Computed values

MoTaNbAlC3 [No. 6] was studied in r2SCAN meta-GGA, where its unit cell volume (Z = 2) equals 163.0 Å³. BaSn5 [No. 191] was studied in r2SCAN meta-GGA, where its unit cell volume equals 182.4 Å³, its number of atoms in the cell equals 6 and its volume per atom equals 30.40 Å³. CsRbSe [No. 216] was studied in r2SCAN+rVV10, where its unit cell volume (12 atoms) equals 548.0 Å³. Within PET-OMAD-S (machine-learned potential), SbTe4 [No. 124] is found to have a unit cell volume (Z = 2) of 309.1 Å³. Within PET-OMat-S (machine-learned potential), V2ZnHg3Ga2 [No. 69] is found to have a unit cell volume of 556.8 Å³ and a number of formula units Z of 4. TaSb [No. 198] was studied in HISS, where its unit cell volume (8 atoms) equals 155.6 Å³. Within SCAN+rVV10, Hf6Bi2P [P-62m] is found to have a unit cell volume (9 atoms) of 186.3 Å³ and a volume per atom of 20.70 Å³. ZnCP2 [R-3m] was studied in LAK, where its unit cell volume (hexagonal axes, Z = 3) equals 232.6 Å³. Within HSEsol, ordered AgCuAl2Te3.75S0.25 [No. 1] is found to have a unit cell volume of 883.5 Å³ and a number of atoms in the cell of 32. corundum-type Ir2O3 was studied in HSE06 hybrid DFT, where its unit cell volume (hexagonal axes) equals 325.2 Å³ and its number of atoms in the cell equals 30. AuIn2 [No. 225] was studied in HISS, where its unit cell volume equals 280.3 Å³ and its number of formula units Z equals 4. Within DFT (PBEsol), BiSbTe3 [R3m] is found to have a unit cell volume (hexagonal axes) of 470.7 Å³ and a number of formula units Z of 3.